At the r²SCAN level, CaTi5Ag [P21/m] shows a cell volume V of 563.6 Å³ and a number of formula units Z of 4.